rigid-ion Morse (force field) gives ZrGeO4 (No. 115) a unit cell volume of 65.36 Å³ and a number of atoms in the cell of 6.
r2SCAN gives Ga3Al3N3As2P (P31m) a unit cell volume (Z = 1) of 194.4 Å³.
r2SCAN gives CaAgGe (P63/mmc) a unit cell volume (6 atoms) of 130.8 Å³.
r2SCAN+rVV10 predicts that Er2SrSe4 (No. 62) has a unit cell volume (28 atoms) of 751.0 Å³.
SevenNet-0 (machine-learned potential) predicts that PdFe3Ti4 (No. 123) has a unit cell volume of 109.6 Å³, a number of atoms in the cell of 8 and a volume per atom of 13.70 Å³.
CHGNet 0.3.0 (machine-learned potential) predicts that BaSrNiO3 (Imm2) has a unit cell volume of 197.0 Å³ and a number of formula units Z of 2.
r2SCAN gives Cr3InMg2S8 (No. 166) a unit cell volume (hexagonal axes) of 829.1 Å³ and a number of formula units Z of 3.
r2SCAN predicts that Ba4PIBr4 (No. 8) has a unit cell volume of 832.4 Å³ and a number of atoms in the cell of 20.
PBEsol predicts that AlMn2B2 MAB phase has a unit cell volume (Z = 2) of 88.29 Å³ and a volume per atom of 8.829 Å³.
SCAN predicts that Sb (No. 229) has a unit cell volume of 52.33 Å³ and a number of atoms in the cell of 2.
r2SCAN+rVV10 gives PtSi2O4 (No. 14) a unit cell volume (Z = 2) of 146.9 Å³.
r2SCAN+D3(BJ)-ATM predicts that WVO5 (No. 85) has a unit cell volume (14 atoms) of 184.8 Å³.
PBE gives SnAg2Au (No. 187) a unit cell volume of 80.93 Å³ and a number of formula units Z of 1.
PET-OMat-S (machine-learned potential) gives Na2H2NCl (No. 6) a unit cell volume (6 atoms) of 84.12 Å³.
MACE-MPA-0 (machine-learned potential) gives Pt5CoFe6 (No. 123) a unit cell volume (12 atoms) of 164.1 Å³.
PBEsol gives Be2MgSe2S (No. 9) a unit cell volume (24 atoms) of 446.4 Å³ and a volume per atom of 18.60 Å³.
MACE-MPA-0 (machine-learned potential) predicts that Ga2O3 (P-3m1) has a unit cell volume of 57.09 Å³ and a number of atoms in the cell of 5.
r2SCAN predicts that Cd3S2Te (No. 186) has a unit cell volume (Z = 2) of 341.1 Å³.
HSE06 predicts that In2CoY (No. 63) has a unit cell volume (Z = 4) of 325.8 Å³.
optB88-vdW gives Pb2SnSSe2 (No. 164) a unit cell volume (6 atoms) of 173.4 Å³ and a volume per atom of 28.90 Å³.
SevenNet-0 (machine-learned potential) predicts that RhRbS2 (No. 166) has a unit cell volume (hexagonal axes, Z = 3) of 264.3 Å³ and a volume per atom of 22.03 Å³.
HSE06 predicts that Zn2BeMgS4 (No. 156) has a unit cell volume (8 atoms) of 153.7 Å³ and a volume per atom of 19.21 Å³.
MACE-MPA-0 (machine-learned potential) predicts that AlCl3 (No. 221) has a unit cell volume of 103.5 Å³, a number of atoms in the cell of 4 and a volume per atom of 25.88 Å³.
r2SCAN predicts that Al4PrSr (No. 216) has a unit cell volume of 537.6 Å³, a number of atoms in the cell of 24 and a volume per atom of 22.40 Å³.
PBE predicts that RuTa5B4 (No. 59) has a unit cell volume of 246.0 Å³, a number of formula units Z of 2 and a volume per atom of 12.30 Å³.
r2SCAN predicts that SnZnCu2S3Se (No. 9) has a unit cell volume of 664.4 Å³, a number of formula units Z of 4 and a volume per atom of 20.76 Å³.
r2SCAN predicts that CdRh2La2 (No. 127) has a unit cell volume (Z = 2) of 233.6 Å³.
r2SCAN+rVV10 predicts that arsenolite (As4O6) (No. 227) has a unit cell volume of 1304 Å³ and a number of atoms in the cell of 80.
r2SCAN+rVV10 predicts that Ge2PtSe2Te2 (No. 12) has a unit cell volume (Z = 2) of 354.9 Å³.
PBE+D3(BJ) gives Sn4S5Se3 (No. 156) a unit cell volume of 269.0 Å³ and a number of formula units Z of 1.
HSE06 gives BePb2F6 (No. 15) a unit cell volume (36 atoms) of 528.1 Å³.
r2SCAN predicts that eulytine-type Bi4Ge3O12 has a unit cell volume (76 atoms) of 1172 Å³.